First-principles data

[r2SCAN] NbVAs₂Te₂ in C2/c: unit cell volume = 499.5 Å³, number of formula units Z = 4
[HSE06] TiMo₅Si₄ in P4/mmm: unit-cell volume = 142.3 Å³, number of formula units Z = 1
[PBEsol] Pd (palladium) in Fm3̄m: unit cell volume (4 atoms) = 58.35 Å³, volume per atom = 14.59 Å³
[SCAN+rVV10] CuAgN2C2O2 in C2/m: conventional cell volume (16 atoms) = 216.8 Å³, volume per atom = 13.55 Å³
[r2SCAN] Ba₃CaRu₂O₉ in P6₃/mmc: unit cell volume = 440.7 Å³, number of atoms in the cell = 30
[PBEsol] Li₃Ge in Immm (remark: doubtful): unit-cell volume (Z = 2) = 119.3 Å³
[BEEF-vdW] MgSc₂CSn in P4/mmm: conventional cell volume = 91.54 Å³, number of formula units Z = 1
[SevenNet-0+D3(BJ) (machine-learned potential)] La₃CuO₆ in P2/m: volume of the unit cell (Z = 1) = 146.9 Å³
[rev-vdW-DF2] YPt₂Te₆ in P3̄m1: volume of the conventional unit cell = 246.4 Å³, number of formula units Z = 1, volume per atom = 27.38 Å³
[optB86b-vdW] Ti₄In₃ in P6/mmm: volume of the unit cell = 132.2 Å³, number of atoms in the cell = 7
[PBE] Li₂CS₃ in C2/m: unit cell volume (Z = 4) = 470.5 Å³, volume per atom = 19.60 Å³
[r2SCAN] CsSrSb in P6₃/mmc: unit cell volume = 237.3 Å³, number of formula units Z = 2
[optB88-vdW] CdSnCl₆ in R3̄: unit cell volume (hexagonal axes) = 599.3 Å³, number of atoms in the cell = 24
[r2SCAN] SrPdSi₃ in I4mm: volume of the conventional unit cell = 186.0 Å³, number of atoms in the cell = 10
[HSE06] ZrGe (zirconium monogermanide) in P2₁/m: unit-cell volume = 74.25 Å³, number of formula units Z = 2
[MACE-MPA-0 (machine-learned potential)] TaRuCu₄ in F4̄3m: volume of the conventional unit cell (Z = 4) = 304.6 Å³, volume per atom = 12.69 Å³
[r²SCANh] Li4Cu2Se3 in I-4m2: conventional cell volume = 301.5 Å³, number of atoms in the cell = 18
[r2SCAN] NdSe₂ (neodymium diselenide) in P2₁/c: unit cell volume = 301.6 Å³, number of atoms in the cell = 12
[PBEsol] Cu₂B₂STe₂Se in C2: unit cell volume = 286.5 Å³, number of formula units Z = 2, volume per atom = 17.91 Å³
[r2SCAN] YCd(CO₃)₂ in R3̄: volume of the unit cell (hexagonal axes) = 407.1 Å³, number of atoms in the cell = 30
[PET-OMAD-S+D3(BJ) (machine-learned potential)] rock-salt barium monoxide: cell volume V (Z = 4) = 162.6 Å³, volume per atom = 20.33 Å³
[HSE06] Na₄Lu₄Se₅S₃ in Cm: unit cell volume (32 atoms) = 761.1 Å³
[PET-MAD-S 1.6 (machine-learned potential)] AuCuIn₂Si₄ in P3m1: cell volume (8 atoms) = 152.0 Å³
[r2SCAN] CsCl-type RuHf: volume of the unit cell (2 atoms) = 33.58 Å³, volume per atom = 16.79 Å³